Simulation summary

compound  space group  theory  conventional cell volume [Å³]  number of atoms in the cell  volume per atom [Å³]
ScHTe  P-6m2  r2SCAN+rVV10  49.50  3  16.50